Simulation summary

When C3H6S4 (P21/c) is calculated with r2SCAN+rVV10, the electron effective mass mn* (density of states) is 5.7 m0, the conduction band effective density of states Nc at 300 K is 3.4e+20 cm^-3, the ΔE to next CB is 0.00 eV, the hole effective mass mh* is 3.9 m0, the effective hole mass for density of states calculations is 5.3 m0 and the effective density of states at the valence band edge at 300 K is 3.1e+20 cm^-3.

When Cs5CuO2Se (P4/mmm) is calculated with DFT-HSE06, the calculated electronic band gap is 2.08 eV.

We ran r2SCAN+rVV10 on Zr3Te4 (P-3m1) and found that its magnetic moment per atom is 0.00 μB/atom.

We ran rMS-RPBEl on Hf5Al (P-62m) and found that its cell volume per atom is 21.0 Å^3/atom.

We ran DFT-HSE06 on Ti2WCu (Fm-3m) and found that its electronic DOS in a window of about ±0.2 eV centered on the Fermi energy is 0.609 states/eV per atom, its average band velocity magnitude at EF is 4.500 10⁵ m/s, its G_Hill is 67.22 GPa, its Young's modulus (Voigt–Reuss–Hill average) is 178.5 GPa, its elastic tensor component C11 is 248.6 GPa and its elastic tensor component C12 is 134.8 GPa.

We ran r2SCAN+U on MnAlO3 (P-1) and found that its C45 is 3.5 GPa, its C46 is 12.8 GPa and its C56 is -5.8 GPa.

We ran DFT-r2SCAN on La2Sc2Ge2O (I4/mmm) and found that its magnetic polarization J is 0.13 T and its spin polarization at the Fermi level is 44 %.

We ran r2SCAN+U on Na2Mn3O7 (P-1) and found that its Mn 3d electron count per atom (filled states) is 4.8, its band center ε_3d − E_VBM of occupied Mn states is -4.01 eV, its O 2p electron count per atom (filled states) is 5.0 and its band center ε_2p − E_VBM of occupied O states is -2.94 eV.